DFT results

At the r2SCAN+rVV10 level, Ba10N5AtBr4 in R-3m shows a formation energy per atom of -1.43 eV atom⁻¹.

According to r²SCAN, L10 ZnPt has a formation energy per atom of -0.63 eV atom⁻¹.

At the MACE-MPA-0+D3(BJ) (machine-learned potential) level, AlLiSi2O6 in C222 shows a formation energy per atom of -2.99 eV atom⁻¹. Measurements on AlLiSi2O6 (α-spodumene, C2/c) find a formation enthalpy of -3055 kJ/mol.

At the r2SCAN+rVV10 level, Sc2Zr2C3Cl2 in P-3m1 shows a formation energy per atom of -1.49 eV atom⁻¹.

According to PBEsol, TlInAl2Po4 in P4/mcc has a formation energy per atom of -0.20 eV atom⁻¹.

According to r2SCAN+rVV10, ordered Cs0.5Na0.5GaI4 in R-3 has a formation energy per atom of -0.96 eV atom⁻¹.

At the r²SCAN level, Sn4Pt2Sr3 in C2/m shows a formation energy per atom of -0.82 eV atom⁻¹.

At the r²SCAN level, TiPb3O5 in P4mm shows a formation energy per atom of -1.86 eV atom⁻¹.